NiPt2 in Pnma was studied in r2SCAN, where its conventional cell volume (Z = 4) equals 168.0 Å³ and its volume per atom equals 14.00 Å³. Within PET-MAD-S 1.6 (machine-learned potential), Sr4SeTe3 in Cmmm is found to have a conventional cell volume (16 atoms) of 571.6 Å³ and a volume per atom of 35.72 Å³. MgHg4S3Te2 in R3m was studied in PBEsol, where its conventional cell volume (hexagonal axes, 30 atoms) equals 860.6 Å³. Within r2SCAN, Na7Ta(SO4)6 in R-3 is found to have a conventional cell volume (hexagonal axes, Z = 3) of 1490 Å³. Within HSE06+D3, Mg3SbAs in C2/m is found to have a conventional cell volume of 494.0 Å³, a number of atoms in the cell of 20 and a volume per atom of 24.70 Å³. Within WC, KLiO in F-43m is found to have a conventional cell volume of 192.8 Å³ and a number of formula units Z of 4. MoP4 in C2/m was studied in PBEsol, where its conventional cell volume (10 atoms) equals 159.9 Å³. cesium hydroxide in Cmc21 was studied in r2SCAN, where its conventional cell volume (Z = 4) equals 222.6 Å³. Within r2SCAN, Mg3Rh3In in R-3m is found to have a conventional cell volume (hexagonal axes) of 360.8 Å³ and a number of atoms in the cell of 21. Within optPBE-vdW, YAgP in P-6m2 is found to have a conventional cell volume of 61.21 Å³ and a number of formula units Z of 1. Within PBEsol, TaW3 in Cmmm is found to have a conventional cell volume (Z = 2) of 128.9 Å³. Within PET-OMat-S (machine-learned potential), InGaPSb in Cc is found to have a conventional cell volume of 445.2 Å³ and a number of atoms in the cell of 16. Within PET-MAD-S 1.6 (machine-learned potential), Ga2NAs in C2/m is found to have a conventional cell volume (Z = 4) of 268.6 Å³ and a volume per atom of 16.79 Å³. ScYAl2O6 in P-3m1 was studied in PBE, where its conventional cell volume (10 atoms) equals 113.0 Å³. K2Au2HfTe4 in C222 was studied in HSE06, where its conventional cell volume (18 atoms) equals 588.1 Å³. Ti2CoIn in F-43m was studied in r2SCAN (remark: doubtful), where its conventional cell volume equals 255.6 Å³ and its number of formula units Z equals 4. Within PBE+D3(BJ), 3R-molybdenum diselenide in R3m is found to have a conventional cell volume (hexagonal axes) of 177.3 Å³ and a number of atoms in the cell of 9. Within MACE-MPA-0 (machine-learned potential), AuHO2 in Pmn21 is found to have a conventional cell volume (Z = 2) of 81.59 Å³ and a volume per atom of 10.20 Å³. yttrium mononitride in P63/mmc was studied in r2SCAN, where its conventional cell volume equals 68.60 Å³ and its number of formula units Z equals 2. Within r2SCAN, HfMn6Ge6 in P6/mmm is found to have a conventional cell volume of 182.5 Å³ and a number of atoms in the cell of 13. Within r2SCAN, Hf10Ga3Sb3 in Fmm2 is found to have a conventional cell volume (Z = 4) of 1297 Å³. CrPt5 in P4/mmm was studied in r2SCAN, where its conventional cell volume equals 90.31 Å³ and its number of atoms in the cell equals 6. Within r2SCAN, La6PtGa2 in P-62m is found to have a conventional cell volume of 266.5 Å³ and a number of formula units Z of 1. MgCuAgI4 in C2 was studied in HSE06, where its conventional cell volume (14 atoms) equals 510.4 Å³ and its volume per atom equals 36.46 Å³. CaCu3Si2 in P6/mmm was studied in PBEsol, where its conventional cell volume equals 88.96 Å³, its number of atoms in the cell equals 6 and its volume per atom equals 14.83 Å³. Within r2SCAN, ScNi3Cu2 in P63mc is found to have a conventional cell volume of 149.5 Å³ and a number of atoms in the cell of 12. Within PBEsol, NiAs-type nickel(II) telluride is found to have a conventional cell volume of 70.78 Å³, a number of formula units Z of 2 and a volume per atom of 17.70 Å³. KSr5TaO8 in Immm was studied in PBEsol, where its conventional cell volume (Z = 2) equals 510.3 Å³. Within MACE-MPA-0 (machine-learned potential), Au3NbSeTe3 in R3m is found to have a conventional cell volume (hexagonal axes, Z = 3) of 723.6 Å³. KBa3SiS3 in Pban was studied in r2SCAN, where its conventional cell volume equals 2090 Å³, its number of atoms in the cell equals 64 and its volume per atom equals 32.65 Å³. Within r2SCAN+rVV10, NaNO3 in R-3 is found to have a conventional cell volume (hexagonal axes) of 369.6 Å³ and a number of atoms in the cell of 30. Au4In2SnSb in Pmm2 was studied in MS0, where its conventional cell volume (8 atoms) equals 168.0 Å³ and its volume per atom equals 21.00 Å³.